{"formula": "Sc₂Al₂CO₄", "sg": "R3m, #160", "xc": "r2SCAN+rVV10", "cell volume (hexagonal axes) [Å³]": 293.5, "number of atoms in the cell": 27}